Crystal  Space group  System  Method  Result
Ga2BAs3  I-4m2  +1.5% biaxial strain in the (001) plane  MS-PBEl  energy relative to the unstrained cell 4.540 meV/atom; mean in-plane stress, positive in tension 2.041 GPa
ZrS3  P21/m  -3% uniaxial strain along [010]  rVV10  energy relative to the unstrained cell 8.543 meV/atom; uniaxial stress, positive in tension -4.340 GPa
antiperovskite Ba3SnO  -  +1.5% biaxial strain in the (001) plane  SCAN+rVV10  energy relative to the unstrained cell 3.938 meV/atom; mean in-plane stress, positive in tension 1.342 GPa
Na2PtSe2  Cmc21  +2.4% uniaxial strain along [010], other dimensions held  DFT-LDA  energy relative to the unstrained cell 2.050 meV/atom; uniaxial stress, positive in tension 1.233 GPa
CuGaTeS  Cc  +1% biaxial strain in the (001) plane  PET-MAD-S 1.6 (machine-learned potential)  energy relative to the unstrained cell 1.055 meV/atom; mean in-plane stress, positive in tension 0.729 GPa
HfZr2SiC4  P3m1  +1.5% biaxial strain in the (11-20) plane  DFT-LDA  energy relative to the unstrained cell 5.271 meV/atom; mean in-plane stress, positive in tension 4.241 GPa
platinum monosulfide  P42/mmc  -1.5% biaxial strain in the (001) plane  DFT-LDA  energy relative to the unstrained cell 4.123 meV/atom; mean in-plane stress, positive in tension -2.440 GPa
TiPdGe  P-62m  +2.4% biaxial strain in the (0001) plane  SevenNet-0 (machine-learned potential)  energy relative to the unstrained cell 4.584 meV/atom; mean in-plane stress, positive in tension 1.797 GPa